Simulation summary

crystal & symmetry & functional & remark & result \\
\hline
tetragonal Al3AgFe2 & No. 123 & HSE & without LO-TO splitting & highest-frequency Γ mode without LO–TO splitting 367 1/cm \\
orthorhombic barium metatantalate & No. 51 & r²SCAN & - & EFG tensor eigenvalue Vzz for Ba 5.14 ×10²¹ V/m²; η of the EFG at Ba 0.85; magnitude of the Ba quadrupole coupling constant 29.3 MHz; highest NQR transition frequency for Ba 16.3 MHz; EFG tensor eigenvalue Vzz for Ta 17.5 ×10²¹ V/m²; η of the EFG at Ta 0.38 \\